AlAs₂Ga₄N₃ (P1, No. 1) | LDA | volume of the unit cell (10 atoms) 145.9 Å³
Nb2TaV2Al (C2/m) | mBEEF | volume of the unit cell 189.9 Å³ | number of atoms in the cell 12
GaIn₃Sb₄ (P4̄3m, No. 215) | LDA | unit cell volume 257.8 Å³ | number of formula units Z 1
Bi₃La (Pm3̄m, No. 221) | PBE+D3 | volume of the conventional unit cell (4 atoms) 122.1 Å³
In₂O₇Si₂ (P2₁/m, No. 11) | r2SCAN | cell volume V (22 atoms) 259.6 Å³ | volume per atom 11.80 Å³
Au₂In₃Pd₂Sn (Pmm2, No. 25) | PBEsol | cell volume (Z = 1) 154.6 Å³ | volume per atom 19.32 Å³
Mg2PN3 (Cmc21) | PBEsol | unit cell volume (24 atoms) 260.0 Å³
HgRbTe₃Tm (Cmcm, No. 63) | r2SCAN+rVV10 | unit cell volume 822.0 Å³ | number of formula units Z 4 | volume per atom 34.25 Å³
Hf₅Ru₄V (P4/mmm, No. 123) | PET-OMat-S (machine-learned potential) (remark: not the ground state) | unit cell volume 172.4 Å³ | number of atoms in the cell 10
IrSi4O10 (P4/ncc) | r2SCAN+rVV10 | unit cell volume (Z = 4) 813.7 Å³
Ti2Cr2GaC3 (P63/mmc) | r2SCAN | cell volume V (16 atoms) 176.8 Å³ | volume per atom 11.05 Å³
LaMgCo4 (F-43m) | PBE | volume of the unit cell 367.2 Å³ | number of formula units Z 4
Al₂CaGa₂ (P4/nmm, No. 129) | PBEsol | unit cell volume 198.0 Å³ | number of atoms in the cell 10
C₃GeSn (R3m, No. 160) | r2SCAN | volume of the conventional unit cell (hexagonal axes, 30 atoms) 377.0 Å³
GaGeIn₂La₆ (F222, No. 22) | LDA | unit cell volume (Z = 4) 1137 Å³
B₂CLaPt₂ (I4/mmm, No. 139) | r2SCAN | volume of the unit cell (Z = 2) 162.2 Å³
F₆Ge₂NbSc (Amm2, No. 38) | rVV10 | volume of the unit cell (Z = 2) 301.8 Å³ | volume per atom 15.09 Å³
FLi₂RbTe (P4/mmm, No. 123) | WC | unit cell volume 114.5 Å³ | number of formula units Z 1
In₂Mg₂PdPtZr₂ (P4̄m2, No. 115) | SCAN+rVV10 | volume of the conventional unit cell (8 atoms) 149.6 Å³ | volume per atom 18.71 Å³
Bi₂O₈Sr₃ (R3̄m, No. 166) | MACE-MPA-0 (machine-learned potential) | unit cell volume (hexagonal axes) 697.4 Å³ | number of atoms in the cell 39
TlAuP2 (R3m) | PBE+D4 | cell volume V (hexagonal axes, Z = 3) 287.6 Å³ | volume per atom 23.97 Å³
Hf4ZnSnN2 (P-6m2) | SevenNet-l3i5 (machine-learned potential) | volume of the conventional unit cell 128.3 Å³ | number of atoms in the cell 8
CMgZr₂ (R3m, No. 160) | r2SCAN | unit-cell volume (hexagonal axes) 229.5 Å³ | number of atoms in the cell 12
CaCoNiSi₂ (I4̄m2, No. 119) | PBEsol | unit-cell volume (10 atoms) 146.5 Å³ | volume per atom 14.65 Å³